{"formula": "cubic Ba2RuZnO6", "sg": "Fm-3m, no. 225", "xc": "HSE06", "remark": "not the ground state", "volume of the unit cell (Z = 4) [Å³]": 523.6, "volume per atom [Å³]": 13.09}
{"formula": "ZrTi2Mo", "sg": "P4/mmm", "xc": "MS1", "volume of the unit cell [Å³]": 72.34, "number of formula units Z": 1}
{"formula": "monoclinic BaZrAl4Ge4", "sg": "P2/m, no. 10", "xc": "PBE", "volume of the unit cell [Å³]": 221.5, "number of formula units Z": 1}
{"formula": "B2AsSb", "sg": "P-4m2", "xc": "PET-OMat-S (machine-learned potential)", "volume of the unit cell [Å³]": 64.63, "number of formula units Z": 1, "volume per atom [Å³]": 16.16}
{"formula": "hexagonal RbZnSb", "sg": "P6_3/mmc, no. 194", "xc": "r²SCAN+rVV10", "volume of the unit cell [Å³]": 197.1, "number of atoms in the cell": 6}
{"formula": "tetragonal CrPd14Sn", "sg": "P4/mmm, no. 123", "xc": "r2SCAN", "volume of the unit cell [Å³]": 242.2, "number of atoms in the cell": 16}
{"formula": "tetragonal Cs2K2OAt2", "sg": "I4/mmm, no. 139", "xc": "PBE0", "volume of the unit cell (14 atoms) [Å³]": 601.7}
{"formula": "hexagonal Pr5Bi3", "sg": "P6_3/mcm, no. 193", "xc": "r²SCAN+rVV10", "volume of the unit cell (16 atoms) [Å³]": 519.2}